Computed values

dipotassium oxalate [Cmmm] by r2SCAN meta-GGA → unit cell volume (Z = 2) 231.7 Å³
potassium hydroxide [P2_1/c] by AM05 → unit cell volume 164.6 Å³, number of atoms in the cell 12, volume per atom 13.72 Å³
GeSi2 [P3m1] by PET-OMAD-S (machine-learned potential) → unit cell volume (Z = 4) 249.7 Å³
Ni1 Ti2 V2 [I4/mmm] by r2SCAN meta-GGA → unit cell volume (Z = 2) 139.0 Å³
Nb2VMn3Al6 [Imm2] by r2SCAN meta-GGA → unit cell volume 326.7 Å³, number of atoms in the cell 24
Au3 La1 [Fm-3m] by vdW-DF-cx → unit cell volume 347.0 Å³, number of atoms in the cell 16, volume per atom 21.69 Å³
ordered Zr0.5Ti0.5NiGe2 [P4mm] by MACE-MPA-0 (machine-learned potential) → unit cell volume 125.2 Å³, number of atoms in the cell 8
InAl3AsP3 [Pmm2] by GFN1-xTB (tight binding) → unit cell volume 180.6 Å³, number of formula units Z 1
chalcopyrite lithium indium telluride by r2SCAN meta-GGA → unit cell volume (16 atoms) 534.1 Å³, volume per atom 33.38 Å³
Ba2Cu2In [C2/c] by r2SCAN meta-GGA → unit cell volume 565.6 Å³, number of formula units Z 4, volume per atom 28.28 Å³
O8 Pd1 Pt1 Ru2 [Immm] by HSE06 hybrid DFT → unit cell volume 249.7 Å³, number of formula units Z 2
rubidium iodate [Pmn2_1] by r2SCAN meta-GGA → unit cell volume 185.4 Å³, number of formula units Z 2, volume per atom 18.54 Å³
lead monoxide [P6_3/mmc] by r2SCAN meta-GGA → unit cell volume 71.43 Å³, number of atoms in the cell 4
zirconium diiodide [Cm] by r2SCAN+D3 → unit cell volume (30 atoms) 997.2 Å³
cadmium(II) chloride [Pnnm] by DFT (PBEsol) → unit cell volume 144.9 Å³, number of formula units Z 2
Ag5 Au3 Ti6 [Amm2] by DFT (PBEsol) → unit cell volume (28 atoms) 459.7 Å³, volume per atom 16.42 Å³
La2Pd2Sn [Immm] by HISS+SOC → unit cell volume 244.6 Å³, number of formula units Z 2
As3 Bi1 Ga4 [P-43m] by PET-OMAD-S (machine-learned potential) → unit cell volume 198.2 Å³, number of formula units Z 1
Al3 B1 N1 P3 [Pmm2] by PET-OMat-S (machine-learned potential) → unit cell volume (Z = 2) 252.1 Å³
Cu1 H4 In1 Rb2 [Amm2] by r2SCAN meta-GGA → unit cell volume 348.5 Å³, number of formula units Z 2
Ag1 Be1 Cu1 Ge1 Te4 [I-4] by HSE06 hybrid DFT → unit cell volume (Z = 2) 436.3 Å³, volume per atom 27.27 Å³
Cs2PbGeI2Br4 [I4/mmm] by DFT (PBEsol) → unit cell volume (20 atoms) 779.0 Å³
Co3 Cr1 [Pm-3m] by r2SCAN meta-GGA → unit cell volume (Z = 1) 40.71 Å³
NaAg3ZrSe4 [P-43m] by MS1 → unit cell volume 249.8 Å³, number of formula units Z 1